Simulation summary

crystal  space group  theory  S<sub>vib</sub>(50 K) [J/(mol K)]  S<sub>vib</sub>(100 K) [J/(mol K)]  S<sub>vib</sub>(200 K) [J/(mol K)]  S<sub>vib</sub>(298 K) [J/(mol K)]  S<sub>vib</sub>(600 K) [J/(mol K)]  S<sub>vib</sub>(1000 K) [J/(mol K)]
tetragonal CrTiTaO<sub>6</sub>  No. 102  r²SCAN+U  9.0  31.5  92.7  151.2  282.6  391.5